Computed values

Task: estimate the HSE06 result for the (11-20) surface of La2RhAs2 in P63/mmc (8.5 Å film).
Answer: electronic density of states near the Fermi level (within about 0.2 eV) 0.507 states/eV per atom

Q: What does LAK give for W$_4$GaGeC$_2$ in P$\bar{6}$m2, no. 187?
A: The electronic density of states near the Fermi level (within about 0.2 eV) is 0.435 states/eV per atom.

Task: estimate the HISS result for a (110) film of PdNi4 (about 9 Å thick ({100} on the underlying cubic axes), with Au for the outermost Pd) (remark: doubtful: the run may have ended in a false, metastable or unconverged electronic or spin state).
Answer: electronic density of states near the Fermi level (within about 0.2 eV) 0.199 states/eV per atom, spin polarization near the Fermi level -6.25 % and maximum local spin moment 1.018 Bohr magnetons

Q: What does WC give for TiTaAl$_2$ in Cmmm, no. 65?
A: The electronic density of states near the Fermi level (within about 0.2 eV) is 0.624 states/eV per atom and the Fermi-surface average of v$_F$ is 4.281 10⁵ m/s.

Q: What does WC give for ZrV$_3$C$_4$ in Pm$\bar{3}$m, no. 221 (fixed ZrTa$_3$C$_4$ cell)?
A: The electronic density of states near the Fermi level (within about 0.2 eV) is 0.689 states/eV per atom.

Task: estimate the BEEF-vdW result for Y2IrPd3 in R-3m (at 8 GPa).
Answer: electronic density of states near the Fermi level (within about 0.2 eV) 0.719 states/eV per atom

Q: What does LDA give for TiRuRhAl in F$\bar{4}$3m, no. 216 (-2.4% (110) biaxial strain)?
A: The electronic density of states near the Fermi level (within about 0.2 eV) is 0.061 states/eV per atom, the strain energy is 23.78 meV per atom and the direction-averaged in-plane stress σ$_{ip}$ (positive for tension) is -12.32 GPa.

Q: What does PBEsol give for SnCu in Cmcm?
A: The electronic density of states near the Fermi level (within about 0.2 eV) is 0.347 states/eV per atom, the Fermi-surface average of v$_F$ is 10.48 10⁵ m/s, the direction-averaged Drude plasma frequency is 8.337 eV, the orientationally averaged ρλ figure of merit is 8.808 10⁻¹⁶ Ω m² and the energy difference ΔE with respect to the P63/mmc phase is 55.67 meV per atom.